Calculated properties

Crystal & Case & Theory & Figure of merit zT at 600 K and optimal electron doping, with κ$_{l}$ scaled from its 300 K value \\
\hline
thallium indium disulfide-III & temperature: 300 & derived from AMSET without the carriers' screening of phonons (r2SCAN's bands fitted to HSE06's, with spin-orbit coupling), and from the phonons' Boltzmann equation (r2SCAN) & 0.42 \\